DFT results

Calculations on Au2BaSi2 [Fddd] with DFT-r2SCAN yield a mass per unit volume of 8.49 g/cm³.